Calculated properties

CdZnSSe (R3m) | Stillinger-Weber (force field) | conventional cell volume (hexagonal axes, 12 atoms) 283.2 Å³ | volume per atom 23.60 Å³
HgGaTeI (P3m1) | LDA | conventional cell volume (Z = 1) 127.2 Å³ | volume per atom 31.81 Å³
AlGaAs2 (Pmc2_1) | PBEsol | conventional cell volume (8 atoms) 183.9 Å³
Sb2C4O3 (P-3) | r²SCAN+rVV10 | conventional cell volume (Z = 2) 294.3 Å³ | volume per atom 16.35 Å³
PdSn7F32 (P4/mmm) | optB86b-vdW | conventional cell volume (Z = 1) 529.6 Å³
Co2Ge (dicobalt germanide) (Pnma) | r²SCAN | conventional cell volume 136.1 Å³ | number of formula units Z 4
AlIn2Ga3N6 (Cm) | GFN1-xTB (tight binding) | conventional cell volume (Z = 2) 339.3 Å³
ScAlN2 (P4/mmm) | PBE | conventional cell volume 40.82 Å³ | number of formula units Z 1 | volume per atom 10.20 Å³